{"compound": "monoclinic arsenious oxide (As2O3)", "space_group": "P21, monoclinic", "method": "r2SCAN+rVV10", "lattice vibrational entropy at 50 K [J/(mol K)]": 16.0, "lattice vibrational entropy at 100 K [J/(mol K)]": 39.0, "lattice vibrational entropy at 200 K [J/(mol K)]": 80.5, "lattice vibrational entropy at 298 K [J/(mol K)]": 114.5, "lattice vibrational entropy at 600 K [J/(mol K)]": 189.0, "lattice vibrational entropy at 1000 K [J/(mol K)]": 249.5, "experiment": "As4O6 (cubic, Fd-3m): standard entropy = 214.2 J/(mol K) (298 K)"}
{"compound": "orthorhombic Fe2Ni", "space_group": "Cmcm, orthorhombic", "method": "DFT (r2SCAN)", "energy above the convex hull [meV atom⁻¹]": 61, "cohesive energy [eV atom⁻¹]": 4.68, "density of states at the Fermi energy [per eV per atom]": 0.73, "unenhanced Sommerfeld coefficient γ [mJ/(mol K²)]": 5.16, "D_calc [g/cc]": 8.14}
{"compound": "cubic TiFe", "space_group": "Pm-3m, cubic", "system": "double counting: fixed, bands: r2scan, kelvin: 600", "method": "r2SCAN+DMFT at 600 K with a fixed double counting, paramagnetic", "DMFT gap in the paramagnetic phase [eV]": 0.0, "m*/m_band (DMFT)": 1.15, "Sommerfeld constant per formula unit calculated within DMFT [mJ/(mol K²)]": 0.9, "maximum persistent local magnetic moment along one axis in the paramagnetic state (DMFT) [μ_B]": 0.07, "largest instantaneous local magnetic moment along one axis from DMFT [μ_B]": 1.58, "experiment": "TiFe (CsCl type, Pm-3m): band gap = 0 eV (a metal, no gap), Sommerfeld coefficient = 0.18 mJ/(mol K²) (annealed)"}
{"compound": "monoclinic PtInGa4", "space_group": "P21/m, monoclinic", "method": "DFT (r2SCAN)", "energy above the convex hull [meV atom⁻¹]": 76, "cohesive energy [eV atom⁻¹]": 3.48, "density of states at the Fermi energy [per eV per atom]": 0.30, "unenhanced Sommerfeld coefficient γ [mJ/(mol K²)]": 4.26, "D_calc [g/cc]": 8.82, "heat of formation with spin-orbit effects included [eV atom⁻¹]": -0.239}
{"compound": "La2MgIr3Al4", "space_group": "P-4m2", "method": "DFT (r2SCAN)", "energy above the convex hull [meV atom⁻¹]": 96, "cohesive energy [eV atom⁻¹]": 5.28, "density of states at the Fermi energy [per eV per atom]": 0.74, "unenhanced Sommerfeld coefficient γ [mJ/(mol K²)]": 17.5, "D_calc [g/cc]": 8.32, "heat of formation with spin-orbit effects included [eV atom⁻¹]": -0.741}
{"compound": "ZrH2Cl3", "space_group": "P63/mmc", "method": "r2SCAN+rVV10", "energy above the convex hull [meV atom⁻¹]": 39, "cohesive energy [eV atom⁻¹]": 3.83, "density of states at the Fermi energy [per eV per atom]": 0.07, "unenhanced Sommerfeld coefficient γ [mJ/(mol K²)]": 0.96, "D_calc [g/cc]": 2.49}
{"compound": "LaIr2Ga9", "space_group": "P6/mmm", "method": "DFT (r2SCAN)", "energy above the convex hull [meV atom⁻¹]": 100, "cohesive energy [eV atom⁻¹]": 4.07, "density of states at the Fermi energy [per eV per atom]": 0.23, "unenhanced Sommerfeld coefficient γ [mJ/(mol K²)]": 6.5, "D_calc [g/cc]": 8.63, "heat of formation with spin-orbit effects included [eV atom⁻¹]": -0.419}
{"compound": "tetragonal Ti2AlSn", "space_group": "P4/mmm, tetragonal", "method": "DFT (r2SCAN)", "energy above the convex hull [meV atom⁻¹]": 75, "cohesive energy [eV atom⁻¹]": 4.42, "density of states at the Fermi energy [per eV per atom]": 0.59, "unenhanced Sommerfeld coefficient γ [mJ/(mol K²)]": 5.56, "D_calc [g/cc]": 5.73, "heat of formation with spin-orbit effects included [eV atom⁻¹]": -0.367}